{"formula": "CrFe2ZnN", "sg": "P4/mmm, no. 123", "xc": "PBEsol+SOC", "remark": "another spin order may be lower", "total spin moment [μB per formula unit]": 3.14}
{"formula": "Sr2MnSiO6", "sg": "P21/m", "xc": "r²SCAN+U", "net magnetic moment per formula unit [μB]": 0.00}
{"formula": "YBiO4", "sg": "P4/nbm", "xc": "r²SCAN", "net moment per formula unit [μB]": 0.00}
{"formula": "SrZnBiH", "sg": "P3m1, no. 156", "xc": "r²SCAN", "magnetic moment [μB/formula unit]": 0.00}
{"formula": "NaMnTlO3", "sg": "Fddd", "xc": "PBE+U", "magnetic moment per formula unit [μB]": 0.00}
{"formula": "Zn4PF5", "sg": "Cmcm, no. 63", "xc": "r²SCAN+rVV10", "total spin moment [μB/formula unit]": 0.00}
{"formula": "Zr2CoAg2", "sg": "I4/mmm", "xc": "LDA", "remark": "the magnetic order is undecided", "magnetic moment per formula unit [μB]": 0.00}
{"formula": "SmLuO3", "sg": "P21/m, no. 11", "xc": "PBE", "remark": "4f moments left out", "magnetic moment [μB/formula unit]": 0.00}
{"formula": "cubic strontium disilicide", "xc": "PBE", "total magnetic moment [μB per formula unit]": 0.00}
{"formula": "La2MgPdO6", "sg": "R-3, no. 148", "xc": "r²SCAN+rVV10", "magnetic moment [μB per formula unit]": 0.00}
{"formula": "LiMg(CN2)(N3)", "sg": "P2/m", "xc": "r²SCAN+rVV10", "net moment [μB per formula unit]": 0.00}
{"formula": "ZrSiO", "sg": "P4/nmm, no. 129", "xc": "r²SCAN", "net moment [μB/formula unit]": 0.00}
{"formula": "MnAsS3", "sg": "C2/m, no. 12", "xc": "r²SCAN+rVV10", "magnetic moment [μB per formula unit]": 0.00}
{"formula": "NiTi11O24", "sg": "Pmma, no. 51", "xc": "r²SCAN+U", "net moment [μB per formula unit]": 0.00}
{"formula": "L21 Ni2MnSn", "xc": "BEEF-vdW", "magnetic moment [μB/formula unit]": 4.17}
{"formula": "cubic perovskite LAO", "xc": "r²SCAN+rVV10", "magnetic moment [μB per formula unit]": 0.00}
{"formula": "Rb2KFe3O6", "sg": "P-1", "xc": "r²SCAN", "remark": "another spin order may be lower", "magnetic moment [μB/formula unit]": 5.00}
{"formula": "NH4Cu2F5·NH3", "sg": "Cc, no. 9", "xc": "r²SCAN+rVV10", "net magnetic moment [μB per formula unit]": 0.00}
{"formula": "IrIn2", "sg": "Fddd, no. 70", "xc": "r²SCAN", "net moment [μB per formula unit]": 0.00}
{"formula": "Co2ZnAl", "sg": "Fm-3m, no. 225", "xc": "r²SCAN", "net magnetic moment per formula unit [μB]": 0.00}
{"formula": "Ca2SnGeSi2O10", "sg": "P-1", "xc": "r²SCAN", "total magnetic moment [μB per formula unit]": 0.00}
{"formula": "c-zirconium dioxide", "xc": "HSE06", "total spin moment [μB per formula unit]": 0.00}
{"formula": "dicobalt boride", "sg": "I4/mcm, no. 140", "xc": "PBEsol", "magnetic moment [μB/formula unit]": 1.84}
{"formula": "Mg2In2Te2Se3", "sg": "P-3m1, no. 164", "xc": "r²SCAN+rVV10", "total spin moment [μB per formula unit]": 0.00}